First-principles data

| formula | space group | case | theory | remark | result | experimental value |
|---|---|---|---|---|---|---|
| Na2LiRhH6 | P-3m1 | - | DFT-r2SCAN | without LO-TO splitting | highest Γ-point phonon frequency 1920 cm-1 | - |
| cubic PdCu3 (111)/rhombohedral InSe (0001) Schottky contact | - | - | r2SCAN+rVV10 with HSE06 band edges | this method failed a lab check: a barrier's change between two metals on one substrate | n-type barrier height -0.0660 eV; p-type barrier height 1.19 eV | - |
| La2Cu2O2TeS | P4mm, #99 | Mg on the Cu site (MgCu) | r2SCAN with HSE06 band edges | further charges may be stable | FWHM at room temperature of the luminescence from hole capture by a centre of charge -1 0.47 eV | - |
| In2S3 | R-3c, #167 | N on the S site (NS), at the chemical potential limit most favorable to the defect | r2SCAN with HSE06 band edges | - | formation energy at the VBM for charge state +3 0.68 eV; formation energy at the VBM for charge state +2 1.46 eV; formation energy at the VBM for charge state -1 4.12 eV | - |
| WPt3 | I4/mmm, #139 | under 5 GPa | SG4 | - | frequency of the lowest Γ-point optical mode (negative values denote imaginary frequencies) 120.2 cm-1 | - |
| CoAsS | Pmn21, #31 | starting structure Pmn2_1 | HSEsol | - | computed band-gap energy 0.7 eV | CoAsS (cobaltite, Pca21): band gap = 0.6 eV (298 K) |
| SbAs2Se6 | C2/c, #15 | - | r2SCAN+rVV10 | - | orbital-resolved DOS at EF for Sb 5s (eV⁻¹ per Sb atom) 0.27; orbital-resolved DOS at EF for Sb 5p (eV⁻¹ per Sb atom) 0.073; orbital-resolved DOS at EF for As 4s (eV⁻¹ per As atom) 0.056; orbital-resolved DOS at EF for As 4p (eV⁻¹ per As atom) 0.061; orbital-resolved DOS at EF for Se 4p (eV⁻¹ per Se atom) 0.31 | - |
| Ti2Ta | I4/mmm, #139 | - | DFT (LDA) | - | V/N 16 Å³/atom | - |
| SrTa4S8 | C2/m, #12 | - | DFT-r2SCAN | - | E_f -1.4 eV per atom | - |
| Ba4N2HCl | R-3m, #166 | - | r2SCAN+rVV10 shifted to the HSE06 gap | - | computed offset of the absorption onset above the band gap 0.37 eV; photon energy at which the direct absorption coefficient reaches 10 μm⁻¹ 2.83 eV; direct absorption coefficient at 589 nm 0.36 per μm; ideal solar cell efficiency for a 0.5 μm thick absorber with direct absorption only 15.3 % | - |
| MnFe2 | I41/amd, #141 | - | DFT-r2SCAN | - | Vzz at the Mn nucleus -0.83 ×10²¹ V/m²; EFG asymmetry parameter η at the Mn site 0.44; Mn quadrupolar coupling constant CQ (absolute value) 6.65 MHz; highest Mn NQR frequency 1.93 MHz | - |
| SrThBr6 | R-3, #148 | (0001)-plane biaxial strain: -2% | HSE06+BSE | doubtful | binding energy E_bind of the lowest momentum-direct exciton 1.567 eV; lowest optically allowed excitonic transition energy 4.027 eV; index of refraction at 589 nm (excitons included) 1.990 | - |